Calculated properties

HSEsol predicts that PbMg₂O₄ in P4₁22 has a total magnetic moment of 0.00 μB/formula unit.
r2SCAN gives NaCrF₆ in Fm3̄m (remark: another spin order may be lower) a total magnetic moment of 1.00 μB/formula unit.
r2SCAN gives GdSCl in P4/nmm (remark: another spin order may be lower) a total magnetic moment of 7.00 μB/formula unit.
r2SCAN gives KCuMnF₆ in C2/c (remark: the magnetic order is undecided) a total magnetic moment of 0.00 μB/formula unit.
r2SCAN gives SrMg₂Pd in Cmcm a total magnetic moment of 0.00 μB/formula unit.
r2SCAN gives Pd₂CuH₃ in R3m a total magnetic moment of 0.00 μB/formula unit.
r2SCAN+rVV10 predicts that TiSiOF6 in Cc has a total magnetic moment of 0.00 μB/formula unit.
r2SCAN predicts that YMg₃N₃ in R3̄m has a total magnetic moment of 0.00 μB/formula unit.
PBE gives Cs₂HgTe₂ in I4/mmm a total magnetic moment of 0.00 μB/formula unit.
WC predicts that Li₃GdAg₄ in Im3̄m (remark: another spin order may be lower) has a total magnetic moment of 7.20 μB/formula unit.
r2SCAN+rVV10 gives Rb₃TlBr₆ in R3̄c a total magnetic moment of 0.00 μB/formula unit.
r2SCAN gives HfTaWB₆ in P6̄m2 a total magnetic moment of 0.00 μB/formula unit.
r2SCAN+rVV10 predicts that Sr₂VInAl₂S₈ in P4̄2m (remark: another spin order may be lower) has a total magnetic moment of 2.00 μB/formula unit.
PBEsol gives CuSbF6 in R-3 a total magnetic moment of 0.10 μB/formula unit.
rMS-RPBEl predicts that UCoAl in P6̄2m has a total magnetic moment of 1.07 μB/formula unit.
r2SCAN+rVV10 predicts that SnBr2 in C2/m has a total magnetic moment of 0.00 μB/formula unit.
PBE gives MnCo in I4₁/amd a total magnetic moment of 0.00 μB/formula unit.
r2SCAN+U+rVV10 predicts that K₃TlFe₂Cl₉ in Cm has a total magnetic moment of 1.00 μB/formula unit.
r2SCAN+rVV10 gives YSc2Ge6SbTe12 in C2/m a total magnetic moment of 0.00 μB/formula unit.
r2SCAN predicts that TiAu₄Zn₃ in I4/mmm (remark: another spin order may be lower) has a total magnetic moment of 1.26 μB/formula unit.
r2SCAN+U predicts that LaY₃Mo₄O₁₄ in P1̄ has a total magnetic moment of 8.00 μB/formula unit.
optPBE-vdW predicts that C15 PuNi₂ (remark: other calculations of this phase find no net moment) has a total magnetic moment of 5.12 μB/formula unit.
HSEsol gives cubic double perovskite Sr2MnWO6 in Fm-3m (remark: other calculations of this phase find no net moment) a total magnetic moment of 5.00 μB/formula unit.
r2SCAN+D4 predicts that NbTeSe in P2₁/m has a total magnetic moment of 0.00 μB/formula unit.